Simulation summary

r²SCAN+U predicts that La16Ni7CoO32 (P2/m) has a magnetic moment per formula unit of 1.00 μB.
r²SCAN predicts that CuIn3 (Cmcm) has a net moment per formula unit of 0.00 μB.
r²SCAN gives RhSiP (Pmn21) a total magnetic moment of 0.00 μB per formula unit.
r²SCAN+rVV10 predicts that rock-salt hafnium nitride (Fm-3m) has a total magnetization per formula unit of 0.00 Bohr magnetons.
HSEsol gives CaMn2O4 (C2/c) a total spin moment per formula unit of 0.00 μB.
r²SCAN predicts that CuBe15O16 (Cm) (remark: the magnetic order is undecided) has a total magnetic moment of 1.00 μB per formula unit.
GGA-PBE gives NiFe2Co (P-6m2) (remark: another spin order may be lower) a total spin moment per formula unit of 7.28 μB.
r²SCAN gives NaU2Hf4P7 (P-6m2) (remark: the magnetic order is undecided) a magnetic moment per formula unit of 0.00 μB.
r²SCAN gives α-Ga4GeO8 (C2/m) a total magnetic moment of 0.00 μB per formula unit.
GGA-PBEsol gives CaTc3Rh3P4 (P-6m2) a total magnetization per formula unit of 0.00 Bohr magnetons.
r²SCAN gives elpasolite CLYC a magnetic moment of 0.00 μB per formula unit.
r²SCAN gives Tl2MnSnCl6 (R-3) (remark: not the ground state) a magnetic moment per formula unit of 5.0 μB.
r²SCAN+rVV10 gives Ba3Ag2C6S4 (R-3m) a magnetic moment of 0.00 μB/formula unit.
GGA-PBE gives BaMg2Si2 (I4/mmm) a total spin moment of 0.00 μB per formula unit.
TASK gives Cr4MoWS4Se8 (Cm) (remark: another spin order may be lower) a net magnetic moment of 8.00 μB/formula unit.
r²SCAN predicts that Ti15VO24 (P1) (remark: the magnetic order is undecided) has a total spin moment per formula unit of 1.82 μB.
DFT-LDA gives MnPtCoNi5 (P4/mmm) (remark: another spin order may be lower) a net magnetic moment of 7.58 μB/formula unit.
r²SCAN predicts that MgZn7O8 (Cm) has a total magnetic moment of 0.00 μB/formula unit.
r²SCAN predicts that chromium disulfide (Pa-3) has a net moment of 2.05 μB/formula unit.
rev-vdW-DF2 gives B20 chromium monosilicide a net magnetic moment of 0.00 μB per formula unit.
GGA-PBEsol gives Mn2InGa (P4/mmm) (remark: another spin order may be lower) a total magnetic moment per formula unit of 5.03 μB.
r²SCAN+rVV10 predicts that RbAu4In2 (I4/mcm) has a magnetic moment of 0.00 μB/formula unit.
DFT-LDA predicts that CaTiCl5 (C2/c) (remark: another spin order may be lower) has a magnetic moment of 1.00 μB per formula unit.
r²SCAN predicts that MnCr7 (I4/mmm) (remark: doubtful; another spin order may be lower) has a total magnetic moment of 0.92 μB per formula unit.